formula & space group & case & functional & remark & cleaving energy [J m-2] \\
\hline
Sn$_5$Mg$_3$O$_8$ & Cmm2, #35 & 2D slab, 2 layers thick & r2SCAN+D3(BJ) & - & 0.4 \\
Te2As2S & R-3m & sheet, 3 layers & LDA & - & 0.2 \\
Sn$_4$Ge$_4$Se$_5$Te$_3$ & Pm, #6 & 2D slab, 2 layers thick & r2SCAN+rVV10 & doubtful: the cells may differ in a second way, such as a distortion that only some of them made, so their differences needn't come from the stated change & 0.5 \\
TaZrHf$_2$S$_8$ & C2/m, #12 & 2D slab, layer number N = 1 & r2SCAN+D3(BJ) & - & 0.4 \\
ScSiSe$_3$ & R-3, #148 & 2D slab, layer number N = 1 & r2SCAN+D3(BJ) & - & 0.3 \\
In$_4$S$_2$Se$_3$Te & Pm, #6 & 2D slab, layer number N = 1 & rVV10 & - & 0.3 \\
NbS2 & R3m & sheet, 1 layer & r2SCAN+D3(BJ) & - & 0.6 \\
UB2O6 & C2 & sheet, 3 layers & rVV10 & - & 0.4 \\
BiTe$_2$ & C2/m, #12 & 2D slab, layer number N = 1 & rVV10 & - & 0.5 \\
GeSbSe & C2/m, #12 & 2D slab, 2 layers thick & MACE-MPA-0+D3(BJ) (machine-learned potential) & - & 0.5 \\
HgTeSe$_2$ & C2/m, #12 & 2D slab, 5 layers thick & rVV10 & - & 0.6 \\
InSbS & C2/m, #12 & 2D slab, 4 layers thick & PET-OMat-S+D3(BJ) (machine-learned potential) & - & 0.4 \\
USeO$_5$ & P2$_1$/m, #11 & 2D slab, layer number N = 1 & rVV10 & - & 0.5 \\
ordered HfS$_{1.4}$Se$_{0.6}$ & Cm, #8 & 2D slab, 2 layers thick & rVV10 & - & 0.4 \\
SnHf$_2$SSe$_5$ & Cm, #8 & 2D slab, layer number N = 1 & HSE06+D3 & - & 0.2 \\
NbPtS2Se2 & Pm & sheet, 5 layers & r2SCAN+D3(BJ) & - & 0.5 \\
ordered MgBr$_{0.5}$I$_{1.5}$ & Pm, #6 & 2D slab, 3 layers thick & PET-MAD-S 1.6+D3(BJ) (machine-learned potential) & - & 0.2 \\
NiFeTe & P-3m1, #164 & 2D slab, 2 layers thick & LDA & - & 0.3 \\
CdCl$_2$ & R-3m, #166 & 2D slab, 5 layers thick & SevenNet-l3i5+D3(BJ) (machine-learned potential) & - & 0.2 \\